First-principles data

According to r2SCAN meta-GGA, Ca4 F12 K3 [Im-3] has a total magnetization of 1.00 μB per formula unit.